DFT results

Q: What does DFT (r2SCAN) give for GdCoC [P42/mmc]?
A: The N_5d(EF) of Gd in states/(eV·Gd atom) is 0.25, the N_4f(EF) of Gd in states/(eV·Gd atom) is 0.023, the N_3d(EF) of Co in states/(eV·Co atom) is 1.02 and the N_2p(EF) of C in states/(eV·C atom) is 0.087.

Q: What does DFT (r2SCAN) give for Mg2AgIn3 [Pmm2]?
A: The N_4d(EF) of Ag in states/(eV·Ag atom) is 0.044, the N_5s(EF) of In in states/(eV·In atom) is 0.10 and the N_5p(EF) of In in states/(eV·In atom) is 0.47.